{"compound": "a-Ge30Te54Se16", "method": "r²SCAN+rVV10", "remark": "a learned potential made the glass", "density [g/cm³]": 5.142, "Young's modulus [GPa]": 19.078, "mean coordination": 2.617, "mean bond length [Å]": 2.597, "formation energy [eV/atom]": -0.003}
{"compound": "CaLa2O4", "space_group": "Fd-3m", "method": "MACE-MPA-0+D3(BJ) (machine-learned potential)", "shear modulus (Hill average) [GPa]": 38.41, "Young's modulus (Hill average) [GPa]": 100.9, "elastic constant C11 [GPa]": 132.5, "elastic constant C12 [GPa]": 68.83, "elastic constant C44 [GPa]": 43.53, "Poisson's ratio (Hill average)": 0.313}
{"compound": "O2Si", "space_group": "Cc, No. 9", "system": "nitrogen atom occupying an oxygen lattice site, Wyckoff position 4a (0.44, 0.44, 0.02)", "method": "r²SCAN with HSE06 band edges", "emission width at 300 K (hole capture at charge -1) [eV]": 0.86}
{"compound": "La3IrPt2Sn3", "space_group": "P-62m", "method": "r2SCAN", "bulk modulus [GPa]": 105}
{"compound": "In3BiTe4", "space_group": "I4/mmm", "method": "TM", "calculated band gap [eV]": 0.00}
{"compound": "Si", "space_group": "Ia-3, No. 206", "system": "+3% uniaxial deformation along [110]", "experimental value": "Si (Si-III (gamma), cubic, Ia-3): density = 2.559 g/cm³ (metastable, after pressure release)", "method": "r2SCAN", "density [g/cm³]": 2.492, "mean distance to the nearest neighbour [Å]": 2.324, "shortest distance from Si to its first shell of neighbours [Å]": 2.320, "longest distance from Si to its first shell of neighbours [Å]": 2.441, "mean transverse strain [%]": -0.531}
{"compound": "pyrite-type MgO2", "system": "(001)-plane biaxial strain: -2%", "method": "r²SCAN+rVV10", "volume [Å³/atom]": 9.0}
{"compound": "intermetallic V2CrNi", "space_group": "P4/mmm, No. 123", "method": "r2SCAN", "reflectance (450 nm) [%]": 58, "reflectance (550 nm) [%]": 53, "reflectance (633 nm) [%]": 52, "reflectance (650 nm) [%]": 52}
{"compound": "(11-20)-oriented intermetallic LaPdAuAg surface", "space_group": "R3m, No. 160", "system": "11.5 Å thick film", "method": "TM", "remark": "doubtful: it includes the strain energy of another functional's geometry", "surface energy [J/m2]": 1.24}
{"compound": "intermetallic FeCoAl", "space_group": "P3m1, No. 156", "method": "r²SCAN, harmonic", "top of the phonon spectrum by r2SCAN [cm⁻¹]": 398, "lowest phonon among the waves that double the cell (negative if imaginary) by r2SCAN [cm⁻¹]": 71, "ratio of the lowest phonon gap's upper edge to its lower (1 if there is no gap) by r2SCAN": 1.14, "harmonic heat capacity per volume at 298 K by r2SCAN [MJ/(m³·K)]": 3.15}
{"compound": "potassium silver hafnium sulfide (KAg3HfS4)", "space_group": "P-43m, No. 215", "method": "r²SCAN+rVV10", "mean Bader basin volume (K) [Å³]": 23.2, "mean Bader basin volume (Ag) [Å³]": 24.9, "mean Bader basin volume (Hf) [Å³]": 13.6, "mean Bader basin volume (S) [Å³]": 31.8}
{"compound": "AgNbO7Se2", "space_group": "Cmcm, No. 63", "system": "bismuth atom occupying a selenium lattice site, substitution level 1/8", "method": "rVV10", "substitution energy [eV]": -1.02}